First-principles data

tetragonal TaRhPtCu [I-4m2, #119] | r2SCAN | reflectance at a wavelength of 450 nm 54 % | reflectance at a wavelength of 550 nm 52 % | reflectance at a wavelength of 633 nm 51 % | reflectance at a wavelength of 650 nm 51 %
monoclinic C9H11NO5S [P21, #4] | r2SCAN+rVV10 shifted to the HSE06 gap | refractive index extrapolated to infinite wavelength 1.68 | high-frequency dielectric constant 2.83 | index of refraction at 589 nm 1.71 | Δn(λ → ∞) 0.108 | birefringence (λ = 589 nm) 0.127 | Abbe's number 32
monoclinic Sr2CaMgCu4Sb4 [C2/m, #12] | PBEsol | volume per atom 22.7 Å³/atom
tetragonal RhCo2Al3 [P4/mmm, #123], (110) slab, film 4.1 angstroms in thickness | PBEsol | net magnetic moment μ 0.23 μB/atom
cubic SnV4S8 [F-43m, #216] | r2SCAN | average net Bader charge per Sn atom 1.58 e | average net Bader charge per V atom 1.50 e | average net Bader charge per S atom -0.95 e
tetragonal CrFe2Ir [I-4m2, #119] | r2SCAN+SOC | magnetic anisotropy energy density -2.64 MJ/m³ | magnetic anisotropy energy (MAE) -0.28 meV per magnetic atom | spin-only magnetisation 0.72 T
tetragonal CaPtSiN [P4/nmm, #129] | MS-PBEl | formation energy per atom -1.02 eV/atom
monoclinic YAgSi [P21/m, #11] | r2SCAN | average net Bader charge per Y atom 1.67 e | average net Bader charge per Ag atom -0.53 e | average net Bader charge per Si atom -1.14 e
tetragonal Sr2ZnSi2O7 [P-421m, #113] | r2SCAN | max. EO coefficient r_ij 0.57 pm/V | (n³r)_max 2.72 pm/V | maximum n³r/ε with ε along the applied field 0.31 pm/V
monoclinic NiPu2O8 [C2/m, #12] | r2SCAN | net magnetic moment μ 0.36 μB/atom
tetragonal TaNb2Al [P4/mmm, #123], (110) slab, film 9.5 angstroms in thickness | PBEsol | near-Fermi-level density of states (DOS, window half-width ≈ 0.2 eV) 0.963 states/eV per atom
monoclinic Pd2Se [C2/c, #15] | r2SCAN | formation energy per atom -0.18 eV/atom
α-SnO, H_i-K_Sn complex | HSE06 | association energy (positive means attraction) for (K_Sn–H_i)× formed from K_Sn′ + H_i• 0.58 eV
cubic Ra2MgReO6 [Fm-3m, #225] | r2SCAN | magnetisation μ_0M 0.084 T | DOS spin polarization at E_F 100 %
Sr2SbTaO6 [C2/m], at 6 GPa | PBEsol | enthalpy relative to the R-3 phase -2.910 meV per atom
tetragonal YCu4Al2 [I4/mmm, #139], (001)-plane biaxial strain: -3.6% | r2SCAN | cell length a 6.125 Å | c-axis lattice parameter 5.197 Å | mass density 6.764 g/cm³ | average nearest-neighbour interatomic distance 2.457 Å | shortest center-to-vertex distance in the Cu coordination polyhedron 2.344 Å | longest Cu bond length in the first coordination shell 3.082 Å
Y0.875Ca0.125VO3 [Pnma, #62], configurationally random alloy | r2SCAN+U | mixing enthalpy 0.4 meV per atom | interaction parameter of mixing Ω_mix 0.018 eV per shared site | net spin magnetic moment per atom 0.38 μB/atom | mass density 5.38 g/cm³ | departure of the cell volume from Vegard's law (positive if larger) -0.1 %
monoclinic RbLiMnCl4 [P21/m, #11] | r2SCAN+U+rVV10 | average net Bader charge per Rb atom 0.87 e | average net Bader charge per Li atom 0.89 e | average net Bader charge per Mn atom 1.46 e | average net Bader charge per Cl atom -0.80 e
A-phase VO2 [P4/ncc, #130], (110) slab, terminated by 2 O over VO | r2SCAN+U | outward shift δz of outer O atoms with respect to mid-slab 0.01 Å
Rb2K2Au2O [Immm] | r2SCAN | average net Bader charge per Rb atom 0.77 e | average net Bader charge per K atom 0.79 e | average net Bader charge per Au atom -0.82 e | average net Bader charge per O atom -1.46 e
rhombohedral NaLi2PuCl6 [R3, #146] | r2SCAN+U | site-resolved magnetic moment (Pu) 4.72 μB
Tl3Br2Cl [Immm] | r2SCAN+rVV10 | volume per atom 34.7 Å³/atom
tetragonal Cu2CdSiSe4 [I-42m, #121] | r2SCAN | shear elastic modulus 26 GPa | Young's modulus E 69 GPa
t-ZrO2(001) on a rhombohedral InBO3(10-14) substrate | r2SCAN+rVV10 with HSE06 band edges | valence band step from InBO3 to ZrO2 -0.0712 eV | conduction band step from InBO3 to ZrO2 0.861 eV